Computed values

Calculations on the Ru-Ni-Cu compound Ru2Ni2Cu (I4/mmm, tetragonal) with GGA-PBEsol yield a conventional cell volume (Z = 2) of 118.2 Å³ and a volume per atom of 11.82 Å³.
With GGA-PBEsol, we obtain for ordered Li2S0.5Se0.5 (P4/mmm, tetragonal) a conventional cell volume of 99.36 Å³, a number of atoms in the cell of 6 and a volume per atom of 16.56 Å³.